First-principles data

Formula, Symmetry, Theory, Remark, Computed bandgap [eV]
IrIn3F, Cmmm, hybrid DFT (HSE06), -, 0.00
Ag3VO4, Pmn2_1, hybrid DFT (HSE06), -, 2.26
Cs2NdTbTe4, P2/c, hybrid DFT (HSE06), 4f levels left out, 1.94
K2Ca4Si8O21, P-1, DFT (r2SCAN), -, 5.29
Ca(N3)2, Fddd, hybrid DFT (HSE06), -, 4.78
MnSc2O, R3m, DFT (PBEsol), -, 0.00
K3As, P63/mmc, hybrid DFT (HSE06), -, 0.74
MgGa2Te4, I-4, DFT (r2SCAN), -, 1.85